Simulation summary

Q: What does DFT (PBEsol) give for rhombohedral Hg₂Pb₃S₃Te₂ (space group R3m)?
A: The conventional cell volume (hexagonal axes) is 785.5 Å³ and the number of formula units Z is 3.

Q: What does DFT (PBE) give for monoclinic zinc metagermanate (space group C2/c)?
A: The volume of the unit cell (40 atoms) is 502.5 Å³.

Q: What does r2SCAN meta-GGA give for rhombohedral O₂ScY (space group R-3m)?
A: The unit-cell volume (hexagonal axes) is 200.5 Å³ and the number of formula units Z is 3.

Q: What does HISS give for cubic MgO₄Pb₃ (space group P-43m)?
A: The unit-cell volume (Z = 1) is 149.7 Å³.

Q: What does r2SCAN meta-GGA give for tetragonal BaFTe (space group P4/nmm)?
A: The unit cell volume (Z = 2) is 179.2 Å³.

Task: estimate the DFT (PBEsol) result for tetragonal Au₂O₄Sr (space group I4₁/a).
Answer: unit cell volume (Z = 4) 385.7 Å³

Q: What does r2SCAN meta-GGA give for CsClO4 (space group P4/nbm)?
A: The volume of the conventional unit cell is 234.7 Å³, the number of atoms in the cell is 12 and the volume per atom is 19.56 Å³.

Task: estimate the DFT-LDA result for rhombohedral rubidium hexafluoroarsenate (space group R-3).
Answer: unit-cell volume (hexagonal axes) 327.9 Å³ and number of atoms in the cell 24

Task: estimate the DFT (PBEsol) result for trigonal AsHHgSr (space group P3m1).
Answer: volume of the conventional unit cell (Z = 1) 82.50 Å³ and volume per atom 20.62 Å³

Q: What does DFT (PBEsol) give for CoNiO2 (space group R-3m)?
A: The unit-cell volume (hexagonal axes, 12 atoms) is 106.2 Å³ and the volume per atom is 8.846 Å³.

Task: estimate the r2SCAN+rVV10 result for monoclinic AsCs₅I₃K (space group P2₁/c).
Answer: volume of the unit cell 4124 Å³ and number of atoms in the cell 80

Q: What does r2SCAN meta-GGA give for monoclinic CMn₇ (space group P2/m)?
A: The unit cell volume is 432.0 Å³ and the number of formula units Z is 4.

Q: What does CHGNet 0.3.0 (machine-learned potential) give for rhombohedral C₅MoTa₄ (space group R-3m)?
A: The unit cell volume (hexagonal axes) is 333.3 Å³ and the number of atoms in the cell is 30.

Task: estimate the DFT (PBEsol) result for rhombohedral Cd₂SeTe (space group R-3m).
Answer: volume of the unit cell (hexagonal axes, 12 atoms) 295.2 Å³

Task: estimate the DFT-LDA result for orthorhombic Al₃Fe₅ (space group Cmmm).
Answer: unit cell volume (16 atoms) 172.6 Å³

Q: What does GAM give for hexagonal GeNi₂Sr (space group P6₃/mmc)?
A: The cell volume V is 158.6 Å³, the number of formula units Z is 2 and the volume per atom is 19.83 Å³.